Computed values

| Formula | Method | Remark | Result |
|---|---|---|---|
| PtSe2(0001) [P-3m1]/Nb2O5(001) [C2/c] | r2SCAN+rVV10 | this method failed a lab check: work of separation | W_sep 0.259 J/m^2 |
| PtSe2(0001) [P-3m1]/ZnSiAs2(110) [I-42d] | r2SCAN+rVV10 | this method failed a lab check: work of separation | W_sep 0.27 J/m^2 |
| Ba2NF(10-14) [R-3m]/BAs(110) [F-43m] | r2SCAN+rVV10 | - | W_sep 0.596 J/m^2; shortest film–substrate distance 3.32 angstrom; interface dipole barrier -2.26 eV |
| Pd(111)/Ta2O5(111) (B-type pentoxide structure) | r2SCAN+rVV10 | this method failed a lab check: a work of adhesion's change between two substrates | W_sep 1.07 J/m^2; W_adh (upper limit 2 × metal surface energy) 1.07 J/m^2; equilibrium contact angle 116 degrees |
| NbIr(100) [P4/mmm]/Sr2Ta2O7(010) [Cmcm] | r2SCAN+rVV10 | this method failed a lab check: work of separation | W_sep 2.34 J/m^2 |
| MgO(100) [Fm-3m]/Ga2O3(100) [C2/m] | r2SCAN+rVV10 | - | W_sep 2.13 J/m^2; shortest film–substrate distance 2.03 angstrom; interface dipole barrier -1.29 eV |
| P63mc GaN(0001)A on R-3m YOF(0001) | r2SCAN+rVV10 | - | W_sep 1.46 J/m^2; shortest film–substrate distance 1.85 angstrom; interface dipole barrier 0.272 eV |
| InN(11-20) [P6_3mc]/CuGaSe2(101) [I-42d] | r2SCAN+rVV10 | - | W_sep 1.12 J/m^2; shortest film–substrate distance 1.90 angstrom; interface dipole barrier -0.450 eV |
| Ta2C(0001) [P-3m1]/NbAs(101) [I4_1md] | r2SCAN+rVV10 | - | W_sep 4.16 J/m^2; shortest film–substrate distance 2.46 angstrom; contact potential difference (CPD) 0.59 eV |
| Ti8Se3(001) [C2/m]/SiGe(110) [F-43m] | r2SCAN+rVV10 | this method failed a lab check: work of separation | W_sep 2.63 J/m^2 |
| P42/mnm RuO2(110) on Pnnm CuSe2(101) | r2SCAN+rVV10 | - | W_sep 0.962 J/m^2; shortest film–substrate distance 1.80 angstrom; contact potential difference (CPD) 0.276 eV |
| Pb(111) on TaSi2(0001) (C40 structure) | r2SCAN+rVV10 | - | W_sep 1.76 J/m^2; W_adh (upper limit 2 × metal surface energy) 0.93 J/m^2; equilibrium contact angle 0 degrees; film–substrate separation 2.46 angstrom |